Calculated properties

C$_{18}$H$_{16}$Cl$_{2}$N$_{4}$Pd (P$\bar{1}$), under 2 GPa; r²SCAN (remark: doubtful); mean electron effective mass: 9.14 electron masses
CdPb4Se5 (I4/mmm), +2% biaxial strain in the (110) plane, other dimensions held; r²SCAN; mean electron effective mass: 0.24 electron masses
CsMn4As3 (P4/mmm); r²SCAN; mean electron effective mass: 1.40 electron masses
monoclinic UAg2Tl2S4 (C2/m); r²SCAN; mean electron effective mass: 3.00 electron masses
Bi$_{4}$V$_{2}$O$_{11}$ (P2$_{1}$/c); r²SCAN; mean electron effective mass: 1.30 electron masses
Pb$_{2}$GaNbO$_{6}$ (Fm$\bar{3}$m); r²SCAN (remark: doubtful); mean electron effective mass: 0.62 electron masses
Rb3NdTb2S6 (C2/m); r²SCAN+rVV10; mean electron effective mass: 0.55 electron masses
TlTc(SO$_{4}$)$_{2}$ (R$\bar{3}$); r²SCAN; mean electron effective mass: 9.70 electron masses
ordered ZnSiAs$_{1.5}$P$_{0.5}$ (C2); r²SCAN; mean electron effective mass: 0.38 electron masses
ZrSiC$_{2}$ (P6$_{3}$mc); vdW-DF2; mean electron effective mass: 0.56 electron masses
ZrPtS$_{4}$ (P2/m), [001] axis strained uniaxially by -0.5%; r²SCAN+D3(BJ); mean electron effective mass: 0.45 electron masses
NpHBr$_{6}$ (C2/m); r²SCAN+rVV10; mean electron effective mass: 22.00 electron masses
CaMn2ZrO6 (R3); r²SCAN+U; mean electron effective mass: 2.10 electron masses
ordered Mg$_{0.4}$Cd$_{0.4}$Zn$_{0.2}$Se (Imm2); r²SCAN+rVV10; mean electron effective mass: 0.16 electron masses
SrZrBi$_{2}$O$_{8}$ (C2/m); r²SCAN; mean electron effective mass: 0.27 electron masses
HfSe2Br2 (C2/m); r²SCAN+D3(BJ)-ATM; mean electron effective mass: 0.56 electron masses